First-principles data

When Sn3La7N2 [Cmmm] is calculated with r2SCAN meta-GGA, the unscreened Drude plasma energy is 2.72 eV, the minimum unscreened plasma energy over polarizations is 2.34 eV, the ħω of the lowest plasmon is 11.70 eV, the solar absorptance αs (opaque) is 50 %, the visible light transmission (VLT) through a 10 nm film is 30 % and the hyperbolic bandwidth is 0.00 eV.
When AuVHf2N [P4/mmm] is calculated with r2SCAN meta-GGA, the unscreened Drude plasma energy is 3.31 eV, the ħω of the lowest plasmon is 13.60 eV, the solar absorptance αs (opaque) is 51 %, the visible light transmission (VLT) through a 10 nm film is 21 %, the hyperbolic bandwidth is 0.00 eV and the ⟨ε2^inter⟩ (800–2500 nm) is 19.
We ran r2SCAN meta-GGA on Ti2PdCu [I4/mmm] and found that its unscreened Drude plasma energy is 5.17 eV, its minimum unscreened plasma energy over polarizations is 5.10 eV, its ħω of the lowest plasmon is 12.79 eV, its −Re(ε)/Im(ε) at a wavelength of 633 nm is 0.41, its solar absorptance αs (opaque) is 37 % and its visible light transmission (VLT) through a 10 nm film is 33 %.
We ran r2SCAN meta-GGA on Sc3Ge5 [Fdd2] and found that its unscreened Drude plasma energy is 2.86 eV, its minimum unscreened plasma energy over polarizations is 2.15 eV, its ħω of the lowest plasmon is 16.61 eV, its solar absorptance αs (opaque) is 42 %, its visible light transmission (VLT) through a 10 nm film is 19 % and its hyperbolic bandwidth is 0.00 eV.
We ran r2SCAN meta-GGA on Ba3Ag2In3 [C2/m] and found that its unscreened Drude plasma energy is 3.01 eV, its minimum unscreened plasma energy over polarizations is 2.04 eV, its ħω of the lowest plasmon is 8.83 eV, its −Re(ε)/Im(ε) at a wavelength of 633 nm is 0.64, its solar absorptance αs (opaque) is 38 % and its visible light transmission (VLT) through a 10 nm film is 42 %.
When In2Au5Cu [Pbam] is calculated with r2SCAN meta-GGA, the unscreened Drude plasma energy is 7.17 eV, the minimum unscreened plasma energy over polarizations is 6.88 eV, the −Re(ε)/Im(ε) at a wavelength of 633 nm is 1.2, the solar absorptance αs (opaque) is 22 %, the visible light transmission (VLT) through a 10 nm film is 29 % and the hyperbolic bandwidth is 0.00 eV.
We ran r2SCAN meta-GGA on AlPdMg2 [P63/mmc] and found that its unscreened Drude plasma energy is 6.02 eV, its minimum unscreened plasma energy over polarizations is 3.68 eV, its ħω of the lowest plasmon is 14.33 eV, its −Re(ε)/Im(ε) at a wavelength of 633 nm is 0.16, its solar absorptance αs (opaque) is 36 % and its visible light transmission (VLT) through a 10 nm film is 25 %.
We ran r2SCAN meta-GGA on ε-tungsten hemicarbide and found that its unscreened Drude plasma energy is 5.06 eV, its solar absorptance αs (opaque) is 39 %, its visible light transmission (VLT) through a 10 nm film is 22 %, its hyperbolic bandwidth is 0.00 eV and its ⟨ε2^inter⟩ (800–2500 nm) is 48.